Computed values

orthorhombic AlRh2Sr2 (Immm)
functional: r2SCAN meta-GGA
interband contribution to ε_2 at 0.5 eV: 38
interband contribution to ε_2 at 0.75 eV: 18
interband contribution to ε_2 at 1 eV: 14
interband contribution to ε_2 at 1.25 eV: 14
interband contribution to ε_2 at 1.5 eV: 11
interband contribution to ε_2 at 2 eV: 11

tetragonal Au2MgY (P4/mmm)
functional: r2SCAN meta-GGA
interband contribution to ε_2 at 3 eV: 7.3
interband contribution to ε_2 at 5 eV: 7.9

tetragonal AlIrPdZn (P4mm)
functional: r2SCAN meta-GGA
interband contribution to ε_2 at 0.5 eV: 22
interband contribution to ε_2 at 0.75 eV: 17
interband contribution to ε_2 at 1 eV: 16
interband contribution to ε_2 at 1.25 eV: 18
interband contribution to ε_2 at 1.5 eV: 20
interband contribution to ε_2 at 2 eV: 16

monoclinic AlPdTe4 (C2/m)
functional: r²SCAN+rVV10
interband contribution to ε_2 at 3 eV: 8.3
interband contribution to ε_2 at 5 eV: 7.2